{"compound": "Pmc21 AlInN2(010) [wurtzite (10-10)] on R-3c Cr2O3(01-12)", "method": "r²SCAN+rVV10", "work of interfacial separation [J/m2]": 1.39, "minimum interfacial distance [Å]": 2.10, "interfacial dipole [eV]": -0.582}
{"compound": "As2Cu5O12", "space_group": "P-1, No. 2", "method": "DFT (r2SCAN)", "arsenic electric field gradient (Vzz) [×10²¹ V/m²]": -8.11, "As quadrupolar asymmetry parameter ηQ": 0.53, "magnitude of the As quadrupole coupling constant [MHz]": 61.0, "highest nuclear quadrupole resonance frequency of arsenic [MHz]": 31.9}
{"compound": "Hf2Co3Pt3", "space_group": "Pmmm", "method": "DFT (r2SCAN)", "saturation magnetization [T]": 0.27, "spin polarisation at the Fermi level [%]": -84}
{"compound": "Pb2O3", "space_group": "R-3", "system": "(01-18) surface, ending in half a plane of O over Pb, half a plane of O and Pb, from the bulk band edges", "method": "DFT (r2SCAN)", "surface IP [eV]": 5.73}
{"compound": "Cu6S8TaTi", "space_group": "P-4m2, No. 115", "method": "DFT (r2SCAN)", "C_abs/V of a small sphere in water (400–700 nm) [μm²/μm³]": 2.5, "C_abs/V of a small sphere in water (700–1350 nm) [μm²/μm³]": 1.5}
{"compound": "AuGaLa4", "space_group": "P4/mmm, No. 123", "method": "SG4", "formation energy [eV atom⁻¹]": -0.42}
{"compound": "BiTe2Tl", "space_group": "R-3m, No. 166", "system": "Pb-for-Bi substitution, at the allowed chemical potentials that minimize its formation energy", "method": "r²SCAN+rVV10 with HSE06 band edges", "defect formation energy at mid-gap [eV]": -0.14}
{"compound": "amorphous Zr50La25Ti25 oxide", "method": "DFT (r2SCAN)", "remark": "a learned potential made the glass", "static relative permittivity": 26.2}
{"compound": "CGa3N3Si", "space_group": "Pm, No. 6", "system": "absolute temperature 300 K", "method": "DFT (r2SCAN)", "lattice thermal conductivity κL in the a direction [W/(m·K)]": 120, "κph ∥ b [W/(m·K)]": 150, "κL,c [W/(m·K)]": 120}
{"compound": "Bi2O6S", "space_group": "C2/c, No. 15", "method": "DFT (r2SCAN)", "rms vibrational amplitude of Bi in the a direction at 298 K [Å]": 0.084, "b-axis RMS displacement of Bi at 298 K [Å]": 0.093, "root-mean-square displacement of bismuth along the c axis at 298 K [Å]": 0.089, "rms vibrational amplitude of S in the a direction at 298 K [Å]": 0.087, "b-axis RMS displacement of S at 298 K [Å]": 0.075, "root-mean-square displacement of sulfur along the c axis at 298 K [Å]": 0.078}
{"compound": "Al5MgSc2", "space_group": "Amm2, No. 38", "method": "DFT (r2SCAN)", "elastic constant C11 [GPa]": 155, "elastic constant C12 [GPa]": 48.1, "elastic constant C13 [GPa]": 44.0, "elastic constant C22 [GPa]": 140, "elastic constant C23 [GPa]": 52.2, "elastic constant C33 [GPa]": 158}
{"compound": "BaIn4Se7", "space_group": "Pc, No. 7", "method": "DFT (r2SCAN)", "crystal density [g cm⁻³]": 5.06, "energy above the convex hull of competing phases [meV atom⁻¹]": 35, "cohesive energy of the solid [eV atom⁻¹]": 3.44}